Q: What does DFT (r2SCAN) give for Nb4AuC2As in P-6m2, hexagonal?
A: The interband ε2 (3 eV) is 17 and the interband ε2 (5 eV) is 9.2.

Task: estimate the hybrid DFT (HSE06) result for the S(i) defect in Ba2TiS4 in Pnma, orthorhombic.
Answer: transition level above valence band (+2/0) 0.57 eV, transition level below conduction band (+2/0) 2.39 eV, transition level above valence band (0/-2) 2.58 eV and transition level below conduction band (0/-2) 0.38 eV

Q: What does DFT (r2SCAN) give for Mg3Ga8 in C2/m, monoclinic?
A: The permittivity at 633 nm (ε1) is -38 and the permittivity at 633 nm (ε2) is 33.

Task: estimate the r2SCAN with HSE06 band edges result for Ni on Ga's site in CaGa2S4 in Fddd (site 32h at 0.12 0.26 0.75).
Answer: unpaired electrons (charge +1) 0.00, unpaired electrons (charge -1) 2 and unpaired electrons (charge -2) 1

Task: estimate the DFT (r2SCAN) result for SrGeOSe2 in P2_12_12_1, orthorhombic.
Answer: volume 25 Å³/atom

Q: What does DFT (r2SCAN) give for YNi5P2 in Immm, orthorhombic?
A: The magnetisation is 0.092 T and the spin polarisation at Fermi level is -23 %.

Task: estimate the DFT-PBEsol result for Pt3AgAu in Cm.
Answer: mean distance from Au to its 12 nearest neighbours 2.809 Å and mean distance from Ag to its 12 nearest neighbours 2.809 Å

Task: estimate the DFT (r2SCAN) result for Cr2Se3 in R-3c, rhombohedral.
Answer: energy of formation -0.8 eV/atom
Experimentally, Cr2Se3 (γ) has a formation enthalpy of -246.7 kJ/mol (298.15 K, from Gibbs energy at 453 K and calorimetric entropies, electrochemical cell).

Task: estimate the DFT (r2SCAN) result for the F(i)–Sn(Hf) center in monoclinic HfO2 in P2_1/c, monoclinic (remark: Sn_Hf–F_i(+1) can rearrange into a lower defect; Sn_Hf–F_i(+1) is lower with its parts further apart; Sn_Hf–F_i can rearrange into a lower defect).
Answer: transition level above valence band (+1/0) -0.02 eV

Q: What does r2SCAN with spin–orbit coupling give for holes in the valence band of Sr2Te3O8 in C2/c, monoclinic (remark: The holes are so heavy that they may hop rather than move in bands, which the calculation assumes)?
A: The Seebeck coefficient at 600 K (doping 1e+18 per cm³) is 784 μV/K, the Seebeck coefficient at 600 K (doping 1e+19 per cm³) is 586 μV/K, the Seebeck coefficient at 600 K (doping 1e+20 per cm³) is 387 μV/K and the Seebeck coefficient at 600 K (doping 1e+21 per cm³) is 181 μV/K.

Task: estimate the DFT (r2SCAN) result for K3Zn2F7 in I4/mmm, tetragonal.
Answer: energy of formation -2.9 eV/atom

Q: What does DFT (r2SCAN) give for a-Al0.69Hf0.31O1.51N0.096 (remark: a learned potential made the glass)?
A: The static dielectric constant is 11.380.

Task: estimate the DFT-PBEsol result for Y3PdZn2 in P4/mmm, tetragonal.
Answer: density of states within about 0.4 eV of the Fermi level 0.687 states/eV per atom

Task: estimate the DFT (LDA) result for Ni3Co4Ge2 in P-3m1, trigonal (remark: doubtful: it includes the strain energy of another functional's geometry).
Answer: energy of formation -0.1 eV/atom

Task: estimate the r2SCAN+rVV10 result for orthorhombic InVO4 (010) covered by orthorhombic TlI (001), coincidence cell 2.
Answer: work of separation 0.630 J/m², shortest distance across 2.50 Å and interface dipole -1.92 eV

Task: estimate the DFT (r2SCAN) result for Hf2GeAs in P4/mmm, tetragonal.
Answer: shear modulus 74.9 GPa, Young's modulus 188 GPa, Poisson ratio 0.26, density 10.6 g/cm³, hydrostatic bulk modulus 129 GPa and universal anisotropy index 1.4

Task: estimate the hybrid DFT (HSE06) result for Cs2Cd3Cl8 in C2/m, monoclinic.
Answer: calculated least direct gap 5.11 eV and calculated band gap with spin-orbit coupling 5.03 eV

Q: What does DFT (r2SCAN) give for Ba8Mg in I4/mmm, tetragonal?
A: The nearest neighbours (Ba–Mg) is 3.99 Å and the nearest neighbours (Ba–Ba) is 4.29 Å.

Task: estimate the r2SCAN with HSE06 band edges result for the Va(Y) defect in Y6TeO12 in R-3, rhombohedral (remark: further charges may be stable).
Answer: transition level above valence band (+1/0) 1.58 eV, transition level below conduction band (+1/0) 3.17 eV, transition level above valence band (-2/-3) 2.20 eV and transition level below conduction band (-2/-3) 2.55 eV

Task: estimate the r2SCAN+U result for MgMn6Nb4O18 in P3.
Answer: mean Bader charge (Mg) 1.76 e, mean Bader charge (Mn) 1.65 e, mean Bader charge (Nb) 2.80 e and mean Bader charge (O) -1.27 e

Q: What does r2SCAN+rVV10 give for TiSi2 (001) (Fddd) covered by cubic Nb (111)?
A: The work of separation is 3.80 J/m², the shortest distance across is 2.45 Å and the contact potential is 0.25 eV.

Task: estimate the DFT (r2SCAN) result for Sr3TiGe2O9 in P-3m1, trigonal.
Answer: shear modulus 130 GPa, Young's modulus 318 GPa, Poisson ratio 0.23, density 5.88 g/cm³, hydrostatic bulk modulus 193 GPa and universal anisotropy index 0.12

Task: estimate the r2SCAN+rVV10 result for vacancy-ordered double perovskite Cs2PtI6 (temp. 300 K).
Answer: median free path (heat carriers) 8.6 nm, median speed (heat carriers) 1.2 km/s and median lifetime (heat carriers) 5.2 ps

Task: estimate the r2SCAN+U+rVV10 result for Li3MnBr6 in P2_1/c, monoclinic.
Answer: mean Bader basin volume (Li) 4.0 Å³, mean Bader basin volume (Mn) 10.9 Å³ and mean Bader basin volume (Br) 36.0 Å³